{"compound": "copper germanium selenide", "space_group": "Cc, #9", "method": "r2SCAN + spin-orbit coupling", "remark": "The undoped crystal's own electrons and holes change the coefficient by 10 μV/K or more up to 10¹⁹ per cm³ at 300 K, up to 10²⁰ at 600 K and up to 10²⁰ at 900 K, and the second set's often at heavier doping and lower temperature too. Those values, of which some even have their sign reversed, hang on the gap, and on giving electrons and holes the same relaxation time. r2SCAN usually makes a gap too narrow. HSE06 gives these bands a gap of 0.42 eV", "intrinsic electrical conductivity in the most conductive direction divided by the relaxation time at 300 K [×10¹⁸ per Ω m s]": 0.94, "intrinsic electrical conductivity in the most conductive direction divided by the relaxation time at 600 K [×10¹⁸ per Ω m s]": 4.1, "intrinsic electrical conductivity in the most conductive direction divided by the relaxation time at 900 K [×10¹⁸ per Ω m s]": 9.7, "relaxation-time-normalized conductivity at 300 K (undoped, second-highest principal value) [×10¹⁸ per Ω m s]": 0.33, "relaxation-time-normalized conductivity at 600 K (undoped, second-highest principal value) [×10¹⁸ per Ω m s]": 1.8, "relaxation-time-normalized conductivity at 900 K (undoped, second-highest principal value) [×10¹⁸ per Ω m s]": 4.5}
{"compound": "rubidium lead plutonium oxide (RbPb2PuO6)", "space_group": "R3, #146", "method": "DFT-r2SCAN", "shortest Pu–O distance [Å]": 2.01, "shortest Pb–O distance [Å]": 2.40, "shortest Rb–O distance [Å]": 2.72}